Computed values

| Compound | Space group | Method | Result |
|---|---|---|---|
| Sr2CeHfO6 | P21/c | DFT-r2SCAN | cell volume (20 atoms) 295.8 Å³ |
| Cr-Ni-Pd compound Cr2NiPd6 | Fmmm | DFT-r2SCAN | cell volume V (36 atoms) 511.6 Å³; volume per atom 14.21 Å³ |
| CaMg3GeN4 | Cm | DFT-r2SCAN | cell volume (Z = 2) 229.9 Å³; volume per atom 12.77 Å³ |
| Ag-Al compound Ag3Al | Fm-3m | DFT-PBE | unit-cell volume (16 atoms) 275.1 Å³; volume per atom 17.19 Å³ |